| Formula | Space group | Functional | Conventional cell volume (Z = 4) [Å³] |
|---|---|---|---|
| AgAlAu | Fmm2 | EAM (force field) | 207.9 |